compound	symmetry	case	functional	remark	result
hexagonal silver oxide	P-3m1	on the lattice of Ag2F	PBE	-	density of states within about 0.2 eV of the Fermi energy 0.877 states/eV per atom; mean Fermi velocity ⟨vF⟩ 2.259 10⁵ m/s
rhombohedral W4Nb	R-3m	-	r2SCAN	-	density of states within about 0.2 eV of the Fermi energy 0.370 states/eV per atom; modulus of rigidity (Hill average) 136.0 GPa; Young's modulus (Voigt–Reuss–Hill average) 352.6 GPa; c11 464.4 GPa; c12 194.4 GPa; c13 207.9 GPa
tetragonal NbRu2	I4/mmm	-	PBE	-	density of states within about 0.2 eV of the Fermi energy 0.936 states/eV per atom; mean Fermi velocity ⟨vF⟩ 3.962 10⁵ m/s
trigonal Al3N2Sb	P3m1	-	r²SCAN+D3(BJ)	-	density of states within about 0.2 eV of the Fermi energy 0.138 states/eV per atom; intraband plasma frequency ωp (isotropic average) 5.791 eV; ωp (basal plane) 7.065 eV; ωp ∥ c 0.884 eV; ρ0λ averaged over transport directions 23.35 10⁻¹⁶ Ω m²; in-plane ρ0 × λ (⊥ c) 16.30 10⁻¹⁶ Ω m²
hexagonal Al2CGe	P6_3/mmc	-	r2SCAN	doubtful	density of states within about 0.2 eV of the Fermi energy 0.102 states/eV per atom
AlB2-type scandium diboride	-	+4.5% shear strain between [11-20] and [0001]	r2SCAN	-	density of states within about 0.2 eV of the Fermi energy 0.281 states/eV per atom; mean Fermi velocity ⟨vF⟩ 6.286 10⁵ m/s; intraband plasma frequency ωp (isotropic average) 5.567 eV; ρ0λ averaged over transport directions 10.62 10⁻¹⁶ Ω m²; elastic strain energy 12.04 meV atom⁻¹; shear stress 8.539 GPa
rhombohedral dibarium nitride	R-3m	+2.4% biaxial strain in the (0001) plane	PBEsol	-	density of states within about 0.2 eV of the Fermi energy 0.644 states/eV per atom; mean Fermi velocity ⟨vF⟩ 2.766 10⁵ m/s; intraband plasma frequency ωp (isotropic average) 2.130 eV; ωp (basal plane) 2.510 eV; ωp ∥ c 1.004 eV; ρ0λ averaged over transport directions 32.29 10⁻¹⁶ Ω m²
rhombohedral HfTiWC2	R3m	on the lattice of HfVWC2	PBEsol	-	density of states within about 0.2 eV of the Fermi energy 0.356 states/eV per atom